r²SCAN+rVV10 predicts that C17H12BrNO in P-1 has a quadrupole coupling size (N) of 3.69 MHz, a highest NQR line (N) of 2.97 MHz, a field gradient Vzz (Br) of 73.0 ×10²¹ V/m², a field gradient's asymmetry (Br) of 0.08, a quadrupole coupling size (Br) of 545 MHz and a highest NQR line (Br) of 273 MHz.
r²SCAN+rVV10 gives Sr3LaBi3 in P213 a quadrupole coupling size (Bi) of 164 MHz and a highest NQR line (Bi) of 27.3 MHz.
r2SCAN predicts that La4Co2Rh in I-42d has a quadrupole coupling size (Co) of 72.3 MHz, a highest NQR line (Co) of 15.4 MHz, a field gradient Vzz (Rh) of -10.4 ×10²¹ V/m² and a field gradient's asymmetry (Rh) of 0.00.
r2SCAN gives BaZnGa2Si in Imm2 a quadrupole coupling size (Zn) of 8.65 MHz, a highest NQR line (Zn) of 2.59 MHz, a field gradient Vzz (Si) of -1.80 ×10²¹ V/m² and a field gradient's asymmetry (Si) of 0.33.
r²SCAN+rVV10 predicts that C8H8Cl2CoN2S2 in C2/c has a quadrupole coupling size (Co) of 54.9 MHz, a highest NQR line (Co) of 10.7 MHz, a field gradient Vzz (S) of 17.6 ×10²¹ V/m², a field gradient's asymmetry (S) of 0.48, a quadrupole coupling size (S) of 29.6 MHz and a highest NQR line (S) of 15.4 MHz.
r²SCAN+rVV10 predicts that C4H4N2O2 in Pbca has a quadrupole coupling size (N) of 3.64 MHz and a highest NQR line (N) of 2.86 MHz.
r²SCAN+U predicts that Ca2MnAlO6 in P21/c has a quadrupole coupling size (Mn) of 1.38 MHz, a highest NQR line (Mn) of 0.372 MHz, a field gradient Vzz (Al) of -0.06 ×10²¹ V/m², a field gradient's asymmetry (Al) of 0.93, a quadrupole coupling size (Al) of 0.205 MHz and a highest NQR line (Al) of 0.055 MHz.
r2SCAN predicts that Mg2ZrIn3 in Cmmm has a quadrupole coupling size (Zr) of 9.66 MHz and a highest NQR line (Zr) of 2.72 MHz.
r²SCAN+U gives Li2MnSiO4 in Pmn21 a quadrupole coupling size (Mn) of 27.3 MHz, a highest NQR line (Mn) of 7.83 MHz, a field gradient Vzz (Si) of 0.28 ×10²¹ V/m² and a field gradient's asymmetry (Si) of 0.71.
r²SCAN+U gives AcMn3Ga4O12 in Im-3 a quadrupole coupling size (Ga) of 1.82 MHz, a highest NQR line (Ga) of 0.909 MHz, a field gradient Vzz (Ac) of 0.00 ×10²¹ V/m², a field gradient Vzz (O) of -7.07 ×10²¹ V/m², a field gradient's asymmetry (O) of 0.22 and a quadrupole coupling size (O) of 4.37 MHz.
r2SCAN gives TlTiSbO6 in P312 a quadrupole coupling size (O) of 4.81 MHz and a highest NQR line (O) of 1.28 MHz.
r2SCAN predicts that Cu2Au4Ge in Cmmm has a quadrupole coupling size (Ge) of 21.9 MHz and a highest NQR line (Ge) of 3.60 MHz.
r2SCAN predicts that SrLaZnRuO6 in Pc has a quadrupole coupling size (La) of 49.5 MHz, a highest NQR line (La) of 10.3 MHz, a field gradient Vzz (Zn) of -0.37 ×10²¹ V/m², a field gradient's asymmetry (Zn) of 0.81, a quadrupole coupling size (Zn) of 1.08 MHz and a highest NQR line (Zn) of 0.295 MHz.
r2SCAN predicts that HfPt9Zn2 in P4/mmm has a quadrupole coupling size (Zn) of 0.855 MHz and a highest NQR line (Zn) of 0.257 MHz.
r²SCAN+rVV10 predicts that SrThP2 in R-3m has a quadrupole coupling size (Th) of 647 MHz, a highest NQR line (Th) of 194 MHz, a field gradient Vzz (P) of 0.58 ×10²¹ V/m² and a field gradient's asymmetry (P) of 0.00.
r2SCAN predicts that Rb3AsO3S in P21/m has a quadrupole coupling size (S) of 29.8 MHz and a highest NQR line (S) of 14.9 MHz.
r2SCAN predicts that MgAg6Ga in P-1 has a quadrupole coupling size (Ga) of 33.3 MHz and a highest NQR line (Ga) of 16.7 MHz.
r2SCAN predicts that Sr2Au5Al in I4mm has a quadrupole coupling size (Al) of 5.50 MHz and a highest NQR line (Al) of 1.65 MHz.
r²SCAN+U gives CaGaNpCl6 in P-31c a quadrupole coupling size (Ga) of 1.06 MHz, a highest NQR line (Ga) of 0.529 MHz, a field gradient Vzz (Cl) of -3.96 ×10²¹ V/m², a field gradient's asymmetry (Cl) of 0.53, a quadrupole coupling size (Cl) of 7.83 MHz and a highest NQR line (Cl) of 4.10 MHz.
r²SCAN+rVV10 gives HgSbI3 in R-3 a quadrupole coupling size (I) of 750 MHz and a highest NQR line (I) of 221 MHz.
r2SCAN predicts that ZnTiO3 in Cmc21 has a quadrupole coupling size (Ti) of 12.1 MHz and a highest NQR line (Ti) of 2.50 MHz.
r2SCAN predicts that BaBiO2Cl in Cmcm has a quadrupole coupling size (Bi) of 430 MHz, a highest NQR line (Bi) of 70.8 MHz, a field gradient Vzz (O) of 6.02 ×10²¹ V/m², a field gradient's asymmetry (O) of 0.78, a quadrupole coupling size (O) of 3.72 MHz and a highest NQR line (O) of 1.02 MHz.
r2SCAN predicts that Sr3GaN3 in R3m has a quadrupole coupling size (Ga) of 85.4 MHz, a highest NQR line (Ga) of 42.7 MHz, a field gradient Vzz (N) of 3.21 ×10²¹ V/m², a field gradient's asymmetry (N) of 0.33, a quadrupole coupling size (N) of 1.59 MHz and a highest NQR line (N) of 1.32 MHz.
r2SCAN predicts that Ba2Pd3Au in R-3m has a quadrupole coupling size (Pd) of 196 MHz and a highest NQR line (Pd) of 58.7 MHz.
r2SCAN gives Li6BeZrF12 in I41/amd a quadrupole coupling size (Zr) of 7.47 MHz and a highest NQR line (Zr) of 2.24 MHz.
r2SCAN predicts that Mg2In2Sn in C2/c has a quadrupole coupling size (In) of 102 MHz, a highest NQR line (In) of 16.3 MHz, a field gradient Vzz (Sn) of 9.70 ×10²¹ V/m² and a field gradient's asymmetry (Sn) of 0.05.
r2SCAN predicts that Mn2Zn6Ga in Fmmm has a quadrupole coupling size (Ga) of 22.9 MHz and a highest NQR line (Ga) of 11.9 MHz.
r2SCAN predicts that Eu3Ir4Ge4 in I-43m has a quadrupole coupling size (Ge) of 57.1 MHz and a highest NQR line (Ge) of 9.52 MHz.
r2SCAN gives ScZr2InB in P4/mmm a quadrupole coupling size (Zr) of 110 MHz, a highest NQR line (Zr) of 32.9 MHz, a field gradient Vzz (In) of -0.17 ×10²¹ V/m², a field gradient's asymmetry (In) of 0.00, a quadrupole coupling size (In) of 3.12 MHz and a highest NQR line (In) of 0.521 MHz.
r2SCAN gives Ca2Pt6As in C2/m a quadrupole coupling size (As) of 41.8 MHz and a highest NQR line (As) of 21.2 MHz.
r2SCAN predicts that CaMgCu10 in Pmmm has a quadrupole coupling size (Mg) of 8.12 MHz and a highest NQR line (Mg) of 2.44 MHz.
r2SCAN predicts that TiZnAl2 in P4/mmm has a quadrupole coupling size (Zn) of 12.2 MHz, a highest NQR line (Zn) of 3.65 MHz, a field gradient Vzz (Al) of 2.31 ×10²¹ V/m², a field gradient's asymmetry (Al) of 0.11, a quadrupole coupling size (Al) of 8.20 MHz and a highest NQR line (Al) of 2.45 MHz.